Calculated properties

TiSe5 (space group No. 63) by r²SCAN+rVV10 -> nearest neighbours (Se–Se) 2.33 Å, nearest neighbours (Ti–Se) 2.62 Å
KCe2CuS5 (space group No. 140) by DFT (r2SCAN) -> nearest neighbours (Cu–S) 2.27 Å, nearest neighbours (Ce–S) 2.70 Å, nearest neighbours (K–S) 3.34 Å
Y6MgAl3 (space group No. 11) by DFT (r2SCAN) -> nearest neighbours (Y–Al) 3.04 Å, nearest neighbours (Y–Mg) 3.13 Å, nearest neighbours (Y–Y) 3.14 Å
Ca2Y3NpN6 (space group No. 12) by DFT (r2SCAN) -> nearest neighbours (Np–N) 2.18 Å, nearest neighbours (Y–N) 2.37 Å, nearest neighbours (Ca–N) 2.51 Å
CsCl-type AuZn by DFT (r2SCAN) -> nearest neighbours (Au–Zn) 2.73 Å
LaRhH4 (space group No. 71) by DFT (r2SCAN) -> nearest neighbours (Rh–H) 1.66 Å, nearest neighbours (La–H) 2.59 Å
FeV3S6 (space group No. 148) by DFT (r2SCAN) -> nearest neighbours (V–S) 2.36 Å, nearest neighbours (Fe–S) 2.43 Å
AgPbSeF (space group No. 129) by DFT (r2SCAN) -> nearest neighbours (Pb–F) 2.55 Å, nearest neighbours (Ag–Se) 2.78 Å
Nb2Fe6B (space group I4/mmm) by DFT (r2SCAN) -> nearest neighbours (Fe–B) 1.96 Å, nearest neighbours (Nb–Fe) 2.61 Å
La4PtAg3 (space group No. 123) by DFT (r2SCAN) -> nearest neighbours (La–Pt) 3.16 Å, nearest neighbours (La–Ag) 3.26 Å
C11H10ClNO3 (space group P21) by r²SCAN+rVV10 -> nearest neighbours (H–O) 1.00 Å, nearest neighbours (H–N) 1.02 Å, nearest neighbours (C–H) 1.08 Å, nearest neighbours (C–O) 1.22 Å, nearest neighbours (C–C) 1.35 Å, nearest neighbours (C–Cl) 1.73 Å
Sr6Pd2In (space group No. 71) by DFT (r2SCAN) -> nearest neighbours (Pd–Pd) 2.86 Å, nearest neighbours (Sr–Pd) 3.09 Å, nearest neighbours (Pd–In) 3.32 Å, nearest neighbours (Sr–In) 3.47 Å
SrLa (space group No. 129) by DFT (r2SCAN) -> nearest neighbours (La–La) 3.68 Å, nearest neighbours (Sr–Sr) 4.01 Å
NbMo5 (space group No. 65) by DFT (r2SCAN) -> nearest neighbours (Mo–Mo) 2.73 Å, nearest neighbours (Nb–Mo) 2.76 Å
Au4InSn12 (space group Im-3) by DFT (r2SCAN) -> nearest neighbours (Au–Sn) 2.75 Å, nearest neighbours (In–Sn) 3.66 Å
ZrTe3 (space group P21/m) by r²SCAN+rVV10 -> nearest neighbours (Te–Te) 2.82 Å, nearest neighbours (Zr–Te) 2.95 Å